Formula  Space group  Theory  Energy of formation [eV/atom]
CaIn2P2  R-3m, no. 166  r2SCAN meta-GGA  -0.8
HfSiC2  P3m1  DFT (PBEsol)  -0.1
FeNbSb  F-43m, no. 216  PET-OMat-S+D3(BJ) (machine-learned potential)  -0.4
Al4CuPt  I422, no. 97  PET-OMAD-S (machine-learned potential)  -0.4
CsCuO  Cmcm  HSE06 hybrid DFT  -1.0
half-Heusler AlLiSi  -  r2SCAN meta-GGA  -0.1
AtCl4  I41/amd  r²SCAN+rVV10  -0.4
Ti2NbGeC2  P63/mmc  r2SCAN meta-GGA  -0.9